r²SCAN gives popovite (Cu5O2(AsO4)2) (at 300 K) a lattice thermal conductivity κL of 2.4 W/m-K, a kL (no isotope scattering) of 2.4 W/m-K, a lattice thermal conductivity of a polycrystal with 100 nm grains of 2.0 W/m-K, a lattice thermal diffusivity of 0.87 mm²/s, a volumetric heat capacity at constant volume of 2.73 MJ/(m³ K) and an anharmonic phonon line width in % of frequency (heat-capacity-weighted average) of 4.3. r2SCAN+rVV10 predicts that In3AsTe3 in Cm (at 300 K) has a lattice contribution to the thermal conductivity parallel to a of 1.8 W/m-K, a lattice thermal conductivity along the b axis of 3.4 W/m-K and a κ_lat (c axis) of 1.9 W/m-K. r2SCAN+U predicts that Sr2FeF6 (strontium iron fluoride) in P21/c (at 300 K) has a lattice thermal conductivity κL of 1.6 W/m-K, a kL (no isotope scattering) of 1.6 W/m-K, a lattice thermal conductivity of a polycrystal with 100 nm grains of 1.4 W/m-K, a lattice thermal diffusivity of 0.65 mm²/s, a volumetric heat capacity at constant volume of 2.46 MJ/(m³ K) and an anharmonic phonon line width in % of frequency (heat-capacity-weighted average) of 5.0. r²SCAN gives Sc5Ge3 (scandium germanide) in P63/mcm (at 600 K) (remark: metallic, and in good metals electrons carry most of the heat; by r2SCAN, their part is 8.5 W/(m K) at 300 K; the lattice part leaves out scattering by electrons, so may be too high) a lattice thermal conductivity κL of 3.5 W/m-K, a kL (no isotope scattering) of 3.5 W/m-K, a lattice thermal conductivity of a polycrystal with 100 nm grains of 2.8 W/m-K, a lattice thermal diffusivity of 1.7 mm²/s, a volumetric heat capacity at constant volume of 2.02 MJ/(m³ K) and an anharmonic phonon line width in % of frequency (heat-capacity-weighted average) of 1.5. r2SCAN+rVV10 gives CdIn4P4S in R3m (at 600 K) a lattice thermal conductivity κL of 8.2 W/m-K, a kL (no isotope scattering) of 8.2 W/m-K, a lattice thermal conductivity of a polycrystal with 100 nm grains of 4.4 W/m-K, a lattice thermal diffusivity of 5.1 mm²/s, a volumetric heat capacity at constant volume of 1.59 MJ/(m³ K) and an anharmonic phonon line width in % of frequency (heat-capacity-weighted average) of 1.4.